Compound, Symmetry, Case, Method, Remark, Result
RbMnPaSe3, Cmcm, -, HSE06, -, computed gap of one spin 2.87 eV
Se2 Te1 Y2, #71, V(Te), DD-RSH-CAM, further charges may be stable, transition level above valence band (+2/+1) 1.80 eV; transition level below conduction band (+2/+1) 0.62 eV; transition level above valence band (+1/0) 2.31 eV; transition level below conduction band (+1/0) 0.10 eV
Al5 As1 P2 Sb2, #119, -, r2SCAN, -, lowest optical phonon at the zone centre (negative if imaginary) 59.97 cm⁻¹
Amm2 BaTiO3(100) on P-6m2 InSe(0001), -, -, r2SCAN+rVV10, -, work of separation 0.34 J/m²; shortest distance across 2.99 Å; interface dipole 0.13 eV